Calculated properties

Calculations on GePtZn (space group Pnma, no. 62) with r2SCAN yield a blueshift of the highest-frequency Raman-active mode under 1% linear compression of 13.8 cm⁻¹.